DFT results

Ca3MnBr2Cl6 (C2/m) / r2SCAN+U+rVV10 / average Ca Bader charge: 1.59 e / average Mn Bader charge: 1.47 e / average Br Bader charge: -0.77 e / average Cl Bader charge: -0.78 e
Cs2Sb3O(PO4)3 (P-1) / r2SCAN / average Cs Bader charge: 0.91 e / average Sb Bader charge: 2.05 e / average P Bader charge: 3.86 e / average O Bader charge: -1.50 e